Calculated properties

Within DFT (r2SCAN), BeH(BH4) [I-4] is found to have a unit cell volume of 539.8 Å³ and a number of formula units Z of 8.